Q: What does DFT-r2SCAN give for Ra2ZnTeO6 (R-3m)?
A: The unit-cell volume (hexagonal axes) is 885.6 Å³, the number of atoms in the cell is 60 and the volume per atom is 14.76 Å³.

Q: What does MACE-MPA-0 (machine-learned potential) give for CsAgS (P-6m2)?
A: The unit-cell volume (3 atoms) is 91.58 Å³.